Li4SrN2 (I41/amd) by r2SCAN -> net magnetic moment 0.00 μB/formula unit
GaZnU (P63/mmc, No. 194) by PBEsol+SOC (remark: another spin order may be lower) -> net magnetic moment 1.92 μB/formula unit
PtFe2 (C2/m, No. 12) by r2SCAN -> net magnetic moment 6.32 μB/formula unit
CuNi5 (P4/mmm, No. 123) by r2SCAN -> net magnetic moment 3.39 μB/formula unit
TiYB4 (P6/mmm, No. 191) by r2SCAN -> net magnetic moment 0.00 μB/formula unit
YSiF7 (P21, No. 4) by r2SCAN -> net magnetic moment 0.00 μB/formula unit
ScC (Pnma) by r2SCAN -> net magnetic moment 0.00 μB/formula unit
tetramanganese nitride (Pm-3m, No. 221) by BLYP (remark: doubtful) -> net magnetic moment 1.27 μB/formula unit